r2SCAN run on RbY(SeO4)2 in No. 147 finished: average electron effective mass = 0.64 m_e
r2SCAN+rVV10 run on Rb2K3LiI6 in C2/m finished: formation energy relative to the convex hull = 42 meV per atom, cohesive energy E_c = 2.84 eV per atom, mass density = 3.46 g/cm3, DFT+SOC formation energy = -1.595 eV per atom
r2SCAN run on Y2MgZrO6 in No. 14 finished: average Y vibrational frequency ω_av = 179 cm⁻¹, average Mg vibrational frequency ω_av = 327 cm⁻¹, average Zr vibrational frequency ω_av = 239 cm⁻¹, average O vibrational frequency ω_av = 413 cm⁻¹
r2SCAN run on SrNb31N32 in No. 221 finished: mass density = 8.15 g/cm3, decomposition energy (negative if stable) = 254 meV per atom, cohesive energy E_c = 6.61 eV per atom, density of states at the Fermi level = 0.48 per eV per atom
r2SCAN+rVV10 run on C17H17N3O4 in No. 1 finished: first-neighbor distance r(C–C) = 1.37 Å
r2SCAN run on MnNiRhSn in I-4m2 finished: EFG tensor eigenvalue V_zz for Mn = -0.72 ×10²¹ V/m², asymmetry parameter η of the Mn EFG tensor = 0.00, absolute value of eQV_zz/h at the manganese nucleus = 5.72 MHz, highest zero-field quadrupole resonance frequency of the Mn nuclei = 1.72 MHz, EFG tensor eigenvalue V_zz for Ni = -2.05 ×10²¹ V/m², asymmetry parameter η of the Ni EFG tensor = 0.00
r2SCAN run on C in Fd-3m, O on C's site next to O on C's site finished: trap level E_t − E_v (1+/2+) = 0.99 eV, trap level E_t − E_v (0/1+) = 1.59 eV, acceptor ionization energy (1-/0) = 3.58 eV, trap level E_t − E_v (2-/1-) = 4.39 eV
vdW-DF3-opt2 run on TaW4Mo in No. 6 finished: density of states within about 0.4 eV of the Fermi energy = 0.442 states/eV per atom
HSE06 run on SnSbAsO6 in P312 finished: theoretical smallest direct gap = 3.040 eV, directionally averaged hole effective mass (harmonic mean) = 0.556 m_e, G_Hill = 49.29 GPa, Hill Young's modulus E_H = 129.6 GPa, C11 = 262.3 GPa, C12 = 127.5 GPa
r2SCAN run on MoCo2Al3 in No. 123 finished: density of states within about 0.2 eV of the Fermi energy = 0.651 states/eV per atom
LDA run on Mn3Si in No. 194 (remark: not the ground state; doubtful) finished: heat of formation = -0.25 eV per atom [lab value: Mn3Si (cubic, Fm-3m): formation enthalpy = -110.5 kJ/mol (298 K)]
r2SCAN run on SrNiH6 in R-3m finished: heat of formation = -0.33 eV per atom
r2SCAN run on Y6P5Br in No. 12 finished: energy width ΔE of the hyperbolic window = 0.00 eV, mean imaginary dielectric constant ε₂ due to interband transitions at wavelengths of 800 to 2500 nm = 2.4
HSE06 run on MgZrNi2Bi2 in I-42d, (001) surface, ending in 2 Ni over MgZrBi2, from the bulk band edges finished: E_vac − E_CBM = 3.28 eV
PBEsol run on TiPtRhZn in No. 119, at the lattice parameters of TiPtNiZn finished: electrical resistivity at 300 K = 8.9 uOhm cm
r2SCAN run on K2CeSi6O15 in C2/c finished: formation energy relative to the convex hull = 0.0 meV per atom, cohesive energy E_c = 6.20 eV per atom, mass density = 3.08 g/cm3